With r2SCAN meta-GGA, we obtain for Ag5Au4Sb in P-1 a B0 of 112 GPa.